Computed values

| Formula | Symmetry | Case | Method | Result |
|---|---|---|---|---|
| Cd2Si2As3P | C2, No. 5 | hole carriers | r2SCAN+SOC | Seebeck coefficient S at T = 900 K and doping concentration 1e+18 cm⁻³ 668 μV K⁻¹; Seebeck coefficient S at T = 900 K and doping concentration 1e+19 cm⁻³ 473 μV K⁻¹; Seebeck coefficient S at T = 900 K and doping concentration 1e+20 cm⁻³ 291 μV K⁻¹; Seebeck coefficient S at T = 900 K and doping concentration 1e+21 cm⁻³ 144 μV K⁻¹ |
| LaCuMg2S4 | Cmcm, No. 63 | conduction electrons | HSE06+SOC | Seebeck coefficient S at T = 900 K and doping concentration 1e+18 cm⁻³ -540 μV K⁻¹; Seebeck coefficient S at T = 900 K and doping concentration 1e+19 cm⁻³ -344 μV K⁻¹; Seebeck coefficient S at T = 900 K and doping concentration 1e+20 cm⁻³ -165 μV K⁻¹ |
| Ca3Al2P4 | C2/c, No. 15 | conduction electrons | r2SCAN+SOC | Seebeck coefficient S at T = 900 K and doping concentration 1e+18 cm⁻³ -674 μV K⁻¹; Seebeck coefficient S at T = 900 K and doping concentration 1e+19 cm⁻³ -476 μV K⁻¹; Seebeck coefficient S at T = 900 K and doping concentration 1e+20 cm⁻³ -287 μV K⁻¹; Seebeck coefficient S at T = 900 K and doping concentration 1e+21 cm⁻³ -138 μV K⁻¹ |
| CsLiSO4 | Pnma | electrons | r2SCAN+SOC | Seebeck coefficient S at T = 900 K and doping concentration 1e+18 cm⁻³ -554 μV K⁻¹; Seebeck coefficient S at T = 900 K and doping concentration 1e+19 cm⁻³ -357 μV K⁻¹; Seebeck coefficient S at T = 900 K and doping concentration 1e+20 cm⁻³ -172 μV K⁻¹ |
| AgAlSe2 (silver aluminum selenide) | P42/m, No. 84 | hole carriers | r2SCAN+SOC | Seebeck coefficient S at T = 900 K and doping concentration 1e+18 cm⁻³ 681 μV K⁻¹; Seebeck coefficient S at T = 900 K and doping concentration 1e+19 cm⁻³ 483 μV K⁻¹; Seebeck coefficient S at T = 900 K and doping concentration 1e+20 cm⁻³ 289 μV K⁻¹; Seebeck coefficient S at T = 900 K and doping concentration 1e+21 cm⁻³ 124 μV K⁻¹ |
| Ca2PtSnO6 | P21/c, No. 14 | hole carriers | HSE06+SOC | Seebeck coefficient S at T = 900 K and doping concentration 1e+18 cm⁻³ 740 μV K⁻¹; Seebeck coefficient S at T = 900 K and doping concentration 1e+19 cm⁻³ 541 μV K⁻¹; Seebeck coefficient S at T = 900 K and doping concentration 1e+20 cm⁻³ 345 μV K⁻¹; Seebeck coefficient S at T = 900 K and doping concentration 1e+21 cm⁻³ 158 μV K⁻¹ |
| BaAu2SiS4 | I222, No. 23 | conduction electrons | HSE06+SOC | Seebeck coefficient S at T = 900 K and doping concentration 1e+18 cm⁻³ -505 μV K⁻¹; Seebeck coefficient S at T = 900 K and doping concentration 1e+19 cm⁻³ -310 μV K⁻¹; Seebeck coefficient S at T = 900 K and doping concentration 1e+20 cm⁻³ -141 μV K⁻¹ |
| rock-salt terbium arsenide | - | conduction electrons | hybrid DFT (HSE06) | Seebeck coefficient S at T = 900 K and doping concentration 1e+18 cm⁻³ -13 μV K⁻¹; Seebeck coefficient S at T = 900 K and doping concentration 1e+19 cm⁻³ -13 μV K⁻¹; Seebeck coefficient S at T = 900 K and doping concentration 1e+20 cm⁻³ -17 μV K⁻¹; Seebeck coefficient S at T = 900 K and doping concentration 1e+21 cm⁻³ -36 μV K⁻¹ |